Computed values

According to r²SCAN, YCuS₂ in Pnma, No. 62 has an electronic part of the relative permittivity (εel) of 7.11, an ε_ionic of 7.30, an optical index n of 2.67, a birefringence of 0.179, a reflectance R (hν < Eg) of 0.207 and an electronic polarisability of 13.3 Å³ per formula unit.

Experimentally, FeAl2 (P-1) has a refractive index of 1.8 (at 505 nm, interference layer reflectometry). At the r2SCAN and HSE06 level, FeAl₂ in Fddd, No. 70 shows an electronic part of the relative permittivity (εel) of 33.6, an ε_ionic of 25.9, an optical index n of 5.80, a birefringence of 0.625, a reflectance R (hν < Eg) of 0.498 and an electronic polarisability of 8.55 Å³ per formula unit.

At the r²SCAN level, BaMg₂S₃ in Immm, No. 71 shows an electronic part of the relative permittivity (εel) of 4.62, an ε_ionic of 9.74, an optical index n of 2.15, a birefringence of 0.059, a reflectance R (hν < Eg) of 0.133 and an electronic polarisability of 18.1 Å³ per formula unit.

At the r²SCAN level, InSbO₄ in P2₁/c, No. 14 shows an electronic part of the relative permittivity (εel) of 4.16, an ε_ionic of 7.66, an optical index n of 2.04, a birefringence of 0.076, a reflectance R (hν < Eg) of 0.117 and an electronic polarisability of 8.98 Å³ per formula unit.